Within DFT-r2SCAN, Y3TaB7 (Cmcm) is found to have a volume of the conventional unit cell of 540.3 Å³, a number of atoms in the cell of 44 and a volume per atom of 12.28 Å³.
Si (R-3m) was studied in DFT-HSE06 (remark: doubtful: it relaxed to a cell whose proportions differ from the given one's by over 8%), where its unit cell volume (hexagonal axes, 9 atoms) equals 127.2 Å³ and its volume per atom equals 14.13 Å³.
AuCaBi (F-43m) was studied in rev-vdW-DF2, where its unit-cell volume equals 334.4 Å³ and its number of atoms in the cell equals 12.
Within MACE-MPA-0 (machine-learned potential), ScTaB4 (Pmmm) is found to have a cell volume V (6 atoms) of 57.23 Å³ and a volume per atom of 9.538 Å³.
Within DFT-PBE, TbNdNi2As2 (P63/mmc) is found to have a cell volume V (Z = 2) of 229.2 Å³.
Within DFT-r2SCAN, CaAg2SiSe3S (P1) is found to have a unit cell volume (8 atoms) of 190.2 Å³.
Within WC, V5Mo (P-3m1) is found to have a unit cell volume of 80.98 Å³ and a number of atoms in the cell of 6.
Within r2SCAN+U, Lu4FeSbO10 (P2_1/c) is found to have a volume of the conventional unit cell of 842.2 Å³ and a number of formula units Z of 4.